LaH in P63/mmc was studied in GGA-PBEsol, where its cell volume V (Z = 2) equals 68.86 Å³ and its volume per atom equals 17.21 Å³.
W3MoS8 in #44 was studied in PET-OMAD-S+D3(BJ) (machine-learned potential), where its volume of the unit cell equals 395.3 Å³ and its number of formula units Z equals 2.
SnMn in #194 was studied in r²SCAN, where its cell volume V equals 83.16 Å³ and its number of atoms in the cell equals 4.
Within r²SCAN, Zn4TeS3 in P63mc is found to have a volume of the unit cell of 346.2 Å³ and a number of formula units Z of 2.
Within PET-OMat-S (machine-learned potential), Bi2Mg2Ca in #164 is found to have a cell volume V of 154.3 Å³, a number of formula units Z of 1 and a volume per atom of 30.86 Å³.
Al2PtNi in #123 was studied in GGA-PBEsol, where its volume of the unit cell equals 52.57 Å³ and its number of formula units Z equals 1.
Within PBE+D3(BJ), ReWS2Se2 in #156 is found to have a volume of the conventional unit cell (6 atoms) of 109.5 Å³.
PtNi7Si8 in Cm was studied in MACE-MPA-0 (machine-learned potential), where its cell volume V equals 401.0 Å³ and its number of atoms in the cell equals 32.
Within r²SCAN, AlCu3S4 in #121 is found to have a volume of the unit cell of 286.4 Å³ and a number of atoms in the cell of 16.
SnPb4S5 in #139 was studied in SevenNet-0 (machine-learned potential), where its unit cell volume equals 533.8 Å³ and its number of atoms in the cell equals 20.
Ni2Pt2GeSi in #187 was studied in MACE-MPA-0 (machine-learned potential), where its volume of the conventional unit cell equals 79.91 Å³ and its number of formula units Z equals 1.
Within r²SCAN, Lu6Ba4O13 in #45 is found to have a cell volume of 1524 Å³ and a number of formula units Z of 4.